Compound, Symmetry, Theory, Remark, Result
CaBAs, C2/m, DFT-r2SCAN, -, unit cell volume 258.2 Å³; number of atoms in the cell 12; volume per atom 21.51 Å³
PbS5Sn4, #12, PET-OMat-S (machine-learned potential), -, unit cell volume (Z = 2) 508.0 Å³
HV2, #21, DFT-PBEsol, -, unit cell volume 56.98 Å³; number of atoms in the cell 6
Co3MoW2, #25, DFT-r2SCAN, -, unit cell volume 77.84 Å³; number of atoms in the cell 6
RhCo, P4/mmm, MACE-MPA-0 (machine-learned potential), -, unit cell volume (2 atoms) 25.69 Å³
CuMg2Ni, #225, EAM (force field), -, unit cell volume 271.0 Å³; number of formula units Z 4
Tl2MnF6, P4/nmm, DFT-HSE06, -, unit cell volume (Z = 2) 316.4 Å³; volume per atom 17.58 Å³
NbSn3S5Se3, Cm, DFT-PBEsol, -, unit cell volume (Z = 2) 574.4 Å³; volume per atom 23.93 Å³
ordered Hf0.5Zr0.5O2, #59, MACE-MPA-0 (machine-learned potential), -, unit cell volume (12 atoms) 138.3 Å³
LiPtGa2, Fm-3m, DFT-PBE, -, unit cell volume (16 atoms) 236.8 Å³
CaO6PuSr2, #14, DFT-r2SCAN, -, unit cell volume 300.0 Å³; number of atoms in the cell 20
CCo2OPb, #69, PET-OMat-S (machine-learned potential), doubtful: it relaxed to a cell whose proportions differ from the given one's by over 8%, unit cell volume (Z = 8) 627.1 Å³
ordered Zr0.5Ti0.5PdSi, #160, DFT-PBEsol, -, unit cell volume (hexagonal axes) 312.3 Å³; number of atoms in the cell 18
In3O4, #14, DFT-r2SCAN, -, unit cell volume (Z = 10) 947.8 Å³; volume per atom 13.54 Å³
LuTe2Tl, #164, r2SCAN+rVV10, -, unit cell volume 133.9 Å³; number of atoms in the cell 4
L11 AgPt, -, EAM (force field), -, unit cell volume (hexagonal axes) 91.87 Å³; number of formula units Z 3